Simulation summary

B2AsP (space group R3m) by r²SCAN with spin-orbit coupling => Δ_SO (r2SCAN+SOC) 0.146 eV, VB-edge spin splitting Δ_v from r2SCAN 0.000 meV, linear spin-splitting coefficient at the valence band maximum (r2SCAN) 0.00 eV Å, Rashba character of the spin texture around the valence band maximum in r²SCAN 0.00 %, r2SCAN spin splitting at the conduction band minimum 1 meV